Formula  Symmetry  Method  Result
Au3 Ga1 Sn1  P2₁/m  DFT (PBEsol)  volume of the unit cell 197.0 Å³; number of atoms in the cell 10; volume per atom 19.70 Å³
γ-gallium selenide  R3m  r²SCAN+rVV10  volume of the unit cell (hexagonal axes) 294.2 Å³; number of formula units Z 6
Bi2 Hf3 P2 Zr1  P3m1  r²SCAN+SOC  volume of the unit cell 171.1 Å³; number of formula units Z 1
Al3 Zn2  R3̄m  SevenNet-0 (machine-learned potential)  volume of the unit cell (hexagonal axes) 242.9 Å³; number of atoms in the cell 15
cubic potassium perchlorate  -  r²SCAN+rVV10  volume of the unit cell (Z = 4) 399.6 Å³; volume per atom 16.65 Å³
SrSmAl8  C2/m  DFT (r2SCAN)  volume of the unit cell 422.4 Å³; number of atoms in the cell 20
ZrSn3O8  Immm  DFT (PBEsol)  volume of the unit cell 297.3 Å³; number of atoms in the cell 24; volume per atom 12.39 Å³
Sr4Co2O7  Cmce  PBE+U  volume of the unit cell 742.0 Å³; number of formula units Z 4
Cl6 Na1 Po1 Rb1  P312  r²SCAN+rVV10  volume of the unit cell (Z = 1) 293.8 Å³
S1 Se1 Si1  Ima2  PET-OMAD-S+D3(BJ) (machine-learned potential)  volume of the unit cell (Z = 4) 283.2 Å³; volume per atom 23.60 Å³
Hg2 Mg3 S3 Te2  I4̄m2  hybrid DFT (HSE06)  volume of the unit cell 552.8 Å³; number of formula units Z 2
cesium hexafluoroantimonate  Fm3̄m  DFT (PBE)  volume of the unit cell 972.5 Å³; number of formula units Z 4